First-principles data

At the r2SCAN level, amorphous Si0.5Ta0.5O1.93N0.21 on GaN (remark: a learned potential made the glass) shows an insulator density of 4.773 g/cm³ and an insulator's optical permittivity of 3.144.
At the r2SCAN level, amorphous Ti0.6Hf0.4O2 on Ge (remark: a learned potential made the glass; this method failed its lab check) shows an insulator density of 5.607 g/cm³ and an insulator's optical permittivity of 4.509.
According to r2SCAN, a Hf$_{0.5}$Ta$_{0.5}$O$_{1.93}$N$_{0.21}$/4H-SiC stack (remark: a learned potential made the glass) has an insulator density of 8.21 g/cm³ and an insulator's optical permittivity of 4.36.
At the r2SCAN level, amorphous Si0.8Ta0.2O2.1 on InGaAs2 (remark: a learned potential made the glass; this method failed its lab check) shows an insulator density of 3.264 g/cm³ and an insulator's optical permittivity of 2.460.